DFT results

We ran r²SCAN with spin–orbit coupling on trigonal WMo<sub>3</sub>Se<sub>4</sub>S<sub>4</sub> (P3m1, trigonal) (remark: The undoped crystal's own electrons and holes change the coefficient by 10 μV/K or more up to 10¹⁸ per cm³ at 600 K and up to 10¹⁹ at 900 K, and the second set's often at heavier doping and lower temperature too. Those values hang on the gap, and on giving electrons and holes the same relaxation time. r2SCAN usually makes a gap too narrow. HSE06 gives these bands a gap of 0.90 eV) and found that its undoped a-axis Seebeck coefficient at 300 K is -287 μV K⁻¹, its undoped a-axis Seebeck coefficient at 600 K is -140 μV K⁻¹ and its undoped a-axis Seebeck coefficient at 900 K is -89 μV K⁻¹.

We ran r²SCAN with spin–orbit coupling on TlNbOBr4 (C2) and found that its undoped Seebeck coefficient along the best-conducting direction at 600 K is 143 μV K⁻¹, its undoped Seebeck coefficient along the best-conducting direction at 900 K is 148 μV K⁻¹, its thermopower S at 600 K (undoped, direction of second-highest electrical conductivity) is -209 μV K⁻¹, its thermopower S at 900 K (undoped, direction of second-highest electrical conductivity) is -134 μV K⁻¹, its intrinsic Seebeck coefficient along the least conductive principal axis at 600 K is 1133 μV K⁻¹ and its intrinsic Seebeck coefficient along the least conductive principal axis at 900 K is 755 μV K⁻¹.